First-principles data

Crystal, Space group, Case, Method, Seebeck coefficient S at T = 900 K and doping concentration 1e+18 cm⁻³ [uV/K], Seebeck coefficient S at T = 900 K and doping concentration 1e+19 cm⁻³ [uV/K], Seebeck coefficient S at T = 900 K and doping concentration 1e+20 cm⁻³ [uV/K], Seebeck coefficient S at T = 900 K and doping concentration 1e+21 cm⁻³ [uV/K]
Sn2P2S6, P21/c, holes, HSE06 + SOC, 723, 524, 327, 137
WLuO4Cl, P-1, hole carriers, r²SCAN + SOC, 772, 573, 375, 172